Computed values

ilmenite-type MgGeO3 by HSE06 => highest principal lattice thermal conductivity at 300 K from the Peierls–Boltzmann equation with the HSE06 hybrid functional 17.57 W/(m K)
Al3PtMg2CaGe2 [Amm2] by r²SCAN => principal EFG component Vzz at the Ca site -0.65 ×10²¹ V/m², calcium electric field gradient (EFG) asymmetry parameter 0.60, size of the Ca NMR quadrupolar coupling CQ 0.644 MHz, highest Ca NQR frequency 0.133 MHz, principal EFG component Vzz at the Mg site -0.95 ×10²¹ V/m², magnesium electric field gradient (EFG) asymmetry parameter 0.04
Co2Th [P4332] by r²SCAN => maximum local magnetic moment 1.40 μB, Js 0.41 T, absolute value of the spin polarization at EF 10 %, energy by which FM order is favored over the best competing order 50 meV per magnetic atom
Ni(BrO4)2·6H2O [P-3] by r2SCAN+rVV10 => effective mass of electrons in the (001) plane 0.85 mₑ, electron effective mass along c 0.78 mₑ
GaMg4Sr [Cmcm] by r²SCAN => CIE L* 86, color coordinate a* -2, CIELAB b* -2, CIELAB chroma 3
PbSr2 [Pnma], electrons in the conduction band by HSE06 + spin-orbit coupling => maximum PF/τ at 600 K 27 ×10¹⁰ W/(m K² s), maximum PF/τ at 900 K 46 ×10¹⁰ W/(m K² s)
Tl5Np2Cl12 [P1] by r2SCAN+U => fully spin-polarised energy range at the top of the valence band 0.18 eV, fully spin-polarised energy range at the bottom of the conduction band 0.91 eV
h-BN, 2D slab, 5 layers by LDA => energy of cleavage 0.16 J/m^2
Mg6Se5S [C2/m] by r2SCAN+rVV10 (remark: no self-trapped carrier was found) => EST (hole) 0.00 eV
RbEuS2O8 [C2/c] by r²SCAN => principal EFG component Vzz at the Rb site 1.73 ×10²¹ V/m², rubidium electric field gradient (EFG) asymmetry parameter 0.99, size of the Rb NMR quadrupolar coupling CQ 5.58 MHz, highest Rb NQR frequency 3.21 MHz, principal EFG component Vzz at the S site 0.62 ×10²¹ V/m², sulfur electric field gradient (EFG) asymmetry parameter 0.22
HfWSiGe3 [C2] by PBEsol => ΔEf -0.27 eV/atom
PaSBr3 [C2/m] by r2SCAN + spin-orbit coupling => spin splitting ΔEVB 0.00 meV, valence-band spin-splitting coefficient α 0.00 eV Å, conduction band spin-splitting energy 0.00 meV, linear spin-splitting coefficient of the conduction band 0.00 eV Å
Zn2Ni9Co [P4/mmm] by r²SCAN => Re(ε) at 633 nm -13, dielectric loss factor ε″ at 633 nm wavelength 22
WTa2B4 [Immm] by SevenNet-l3i5 (machine-learned potential) => ΔEf -0.56 eV/atom
HfCoPdZn [F-43m] by r²SCAN => imaginary part of the dielectric constant due to interband transitions at 3 eV 9.7, imaginary part of the dielectric constant due to interband transitions at 5 eV 10
FeSi [P63/mmc] by r²SCAN => ρ 4.392 g/cm³, average nearest-neighbor distance 2.268 Å, a-axis length 4.019 Å, c-axis lattice parameter 4.537 Å, minimum nearest-neighbour distance for Fe 2.268 Å; vs experiment: FeSi (P213): density = 6.1 g/cm³ (300 K)